First-principles data

r²SCAN+rVV10 run on CuAl2(101) on a TaS2(0001) substrate finished: work of separation = 1.37 J/m2, shortest nearest-neighbour distance across the interface = 2.27 Å, ΔΦ (film relative to the substrate) = -1.44 eV
DFT-HSE06 run on 4H-SiC in P63mc, Al on Si's site next to Al on Si's site finished: complex binding energy for Al_Si^{0} + Al_Si^{0} → (Al_Si–Al_Si)^{0} (positive means attraction) = 0.12 eV, complex binding energy for Al_Si^{-1} + Al_Si^{0} → (Al_Si–Al_Si)^{-1} (positive means attraction) = 0.16 eV, complex binding energy for Al_Si^{-1} + Al_Si^{-1} → (Al_Si–Al_Si)^{-2} (positive means attraction) = -0.49 eV
r²SCAN+rVV10 run on BiPbLiCl6 in P-31c, No. 163 finished: distance between the nearest lithium and chlorine atoms = 2.56 Å, distance between the nearest bismuth and chlorine atoms = 2.71 Å, distance between the nearest lead and chlorine atoms = 2.89 Å
DFT-r2SCAN run on NaAcOsO6 in P312 finished: E_hull = 22 meV/atom, cohesive energy = 5.23 eV atom⁻¹, density = 6.63 g/cc, heat of formation with spin-orbit effects included = -1.924 eV atom⁻¹
DFT-r2SCAN run on Ga3NiO3 in P1, No. 1 finished: net magnetization = 0.00 Bohr magnetons per atom
DFT-r2SCAN run on Co2AlSi2 in P-3m1, Co 2p core level, reference: CoTe2, in space group 164 finished: BE relative to E_F = 778.31 eV, binding energy shift ΔE_B = 0.25 eV, initial-state BE shift = 0.22 eV, core-level shift due to final-state effects = 0.03 eV
r²SCAN+rVV10 with HSE06 band edges run on Ca(111) on AlF3(01−12) (rhombohedral trifluoride structure) finished: E_c − E_F at the interface = 2.59 eV
r²SCAN+rVV10 run on Sc2Te in Pnma, No. 62 finished: equilibrium crystal shape (ECS) elongation = 1.02, flatness of the Wulff construction = 1.17, fraction of the Wulff shape covered by the predominant {hkl} family = 17 %, average surface energy γ_avg of the Wulff particle = 1.157 J/m2, ΔE_f (5 nm particle) = -0.737 eV atom⁻¹, sphericity Ψ of the equilibrium particle shape = 0.96
DFT-HSE06 run on MnTiBa2Se6 in P-3m1, No. 164, (0001) biaxial strain, ε = +0.75% (remark: not the ground state) finished: net magnetization = 0.30 Bohr magnetons per atom
DFT-r2SCAN run on MgIn2 in C2/m finished: PDOS(E_F) of indium 5s orbitals per eV per atom of In = 0.14, PDOS(E_F) of indium 5p orbitals per eV per atom of In = 0.38
DFT-HSE06 run on SrPd2GaP in I4mm finished: C33 = 128.5 GPa, C44 = 43.41 GPa, ν (Hill average) = 0.346, polycrystalline longitudinal elastic wave velocity v_l = 4.289 km s⁻¹, transverse elastic wave velocity in the polycrystal = 2.079 km s⁻¹, elastic-constant Debye temperature T_D = 261.0 K
DFT-r2SCAN run on silver bismuth tungstate in I-4, No. 82 finished: elastic stiffness C16 = 14.8 GPa